Calculated properties

Crystal	Space group	Case	Method	Result
GaPd	Pnma, orthorhombic	at the lattice parameters of PdSn	PET-MAD-S 1.6 (machine-learned potential)	lowest optical phonon frequency at Γ (imaginary shown as negative) 46.35 cm⁻¹
TaZrLaO$_{6}$	P$\bar{3}$1c, trigonal	at the lattice parameters of LaTiTaO$_{6}$	r²SCAN	lowest optical phonon frequency at Γ (imaginary shown as negative) 58.11 cm⁻¹; relative permittivity ε$_{r}$ (electronic contribution, averaged over directions) 4.223; polarization-averaged long-wavelength refractive index 2.055; birefringence Δn (n$_{e}$ − n$_{o}$) -0.124